Calculations on GeP (Cmmm) with r2SCAN+D4 yield a cell volume V (Z = 4) of 143.3 Å³ and a volume per atom of 17.91 Å³.